First-principles data

Within r2SCAN meta-GGA, Ti3TaIn2C2 in P3m1 is found to have a cell volume (8 atoms) of 120.6 Å³.

Within r2SCAN meta-GGA, Pa2PtAl3 in P6_3/mmc, hexagonal is found to have a cell volume (Z = 2) of 226.7 Å³ and a volume per atom of 18.89 Å³.

KAlH2 in Cmcm, orthorhombic was studied in HSE06 hybrid DFT, where its unit cell volume equals 312.8 Å³ and its number of atoms in the cell equals 16.

Within r2SCAN meta-GGA, NdBi2O4Cl in P4/mmm, tetragonal is found to have a unit cell volume (Z = 1) of 139.0 Å³.

Within DFT (PBE), Sr2Ca2Bi2O in Imm2 is found to have a volume of the unit cell (14 atoms) of 419.1 Å³ and a volume per atom of 29.93 Å³.

Within WC, K3OBr in P4/mbm, tetragonal is found to have a volume of the unit cell of 277.8 Å³, a number of atoms in the cell of 10 and a volume per atom of 27.78 Å³.

Within PET-MAD-S 1.6 (machine-learned potential), Cd5HgS4Te2 in P1, triclinic is found to have a cell volume V of 341.3 Å³ and a number of atoms in the cell of 12.

Cd3Se2Te in P3m1 was studied in MS-B86bl, where its unit cell volume equals 188.7 Å³, its number of atoms in the cell equals 6 and its volume per atom equals 31.46 Å³.

MgMnO3 in Cmcm, orthorhombic was studied in DFT (PBEsol) (remark: not the ground state), where its unit cell volume equals 270.3 Å³ and its number of formula units Z equals 4.

W2Se3S in R3m was studied in r2SCAN+rVV10, where its conventional cell volume (hexagonal axes, 36 atoms) equals 722.9 Å³ and its volume per atom equals 20.08 Å³.

KIO4 in I4_1/a, tetragonal was studied in PBE0, where its cell volume V equals 428.6 Å³ and its number of atoms in the cell equals 24.

YCu3O6 in P-3m1, trigonal was studied in r2SCAN meta-GGA, where its cell volume (Z = 1) equals 117.5 Å³.

Within HSE06 hybrid DFT, Au4In2Sn3BiSb2 in I-42m, tetragonal is found to have a unit cell volume of 617.0 Å³ and a number of formula units Z of 2.

Within PET-MAD-S 1.6 (machine-learned potential), LiPoO2Br in P2_1/m, monoclinic is found to have a volume of the unit cell of 187.1 Å³, a number of formula units Z of 2 and a volume per atom of 18.71 Å³.

TiGe3O8 in Immm, orthorhombic was studied in DFT (PBE), where its volume of the conventional unit cell (24 atoms) equals 240.4 Å³.

Within MACE-MPA-0 (machine-learned potential), MgNi2Al in P4/mmm, tetragonal is found to have a cell volume V (Z = 1) of 52.04 Å³ and a volume per atom of 13.01 Å³.

TaV in Cmmm, orthorhombic was studied in MACE-MPA-0 (machine-learned potential), where its cell volume equals 63.94 Å³ and its number of atoms in the cell equals 4.

Within DFT-LDA, TiTaMo2 in F-43m is found to have a cell volume of 247.2 Å³ and a number of atoms in the cell of 16.

TiAg2Al in Fm-3m, cubic was studied in SevenNet-0 (machine-learned potential), where its unit cell volume (16 atoms) equals 270.3 Å³ and its volume per atom equals 16.89 Å³.

Within r2SCAN meta-GGA, NiTeO in P4/nmm is found to have a unit-cell volume of 106.9 Å³ and a number of formula units Z of 2.

Y16Hf15AsO56 in R-3m, rhombohedral was studied in r2SCAN meta-GGA, where its unit-cell volume (hexagonal axes, 264 atoms) equals 3414 Å³ and its volume per atom equals 12.93 Å³.

Within DFT-LDA, InSb is found to have a unit cell volume of 267.8 Å³, a number of atoms in the cell of 8 and a volume per atom of 33.48 Å³.

Within r2SCAN meta-GGA, Cr3ZnB in P4mm is found to have a unit-cell volume of 67.45 Å³ and a number of atoms in the cell of 5.

Within DFT (PBEsol), Ta2Co in I4/mcm, tetragonal is found to have a unit-cell volume of 180.6 Å³, a number of atoms in the cell of 12 and a volume per atom of 15.05 Å³.

Within HSE06 hybrid DFT, CsHS3 in P2_1, monoclinic is found to have a cell volume V of 295.6 Å³ and a number of atoms in the cell of 10.

Within MACE-MPA-0 (machine-learned potential), MnFePtNi in R3m (remark: not the ground state) is found to have a cell volume (hexagonal axes, Z = 3) of 155.1 Å³ and a volume per atom of 12.92 Å³.

Within r2SCAN meta-GGA, Sc4Zr2Nb4SnC8 in P2/m, monoclinic is found to have a volume of the conventional unit cell of 274.0 Å³, a number of atoms in the cell of 19 and a volume per atom of 14.42 Å³.

Within DFT (PBEsol), BaHOCl in P63mc is found to have a volume of the conventional unit cell (8 atoms) of 169.7 Å³.

Within MACE-MPA-0 (machine-learned potential), Mg2Pd2In3 in C2/m, monoclinic is found to have a unit cell volume (14 atoms) of 293.7 Å³.

Within r2SCAN meta-GGA, BeCu2GeSe4 in I-42m, tetragonal is found to have a unit cell volume (16 atoms) of 325.1 Å³.

Within EAM (force field), WCoNi6 in P4/mmm, tetragonal is found to have a unit cell volume (8 atoms) of 90.63 Å³.

NdNiSb in F-43m, cubic was studied in r2SCAN meta-GGA, where its cell volume V equals 273.0 Å³ and its number of formula units Z equals 4.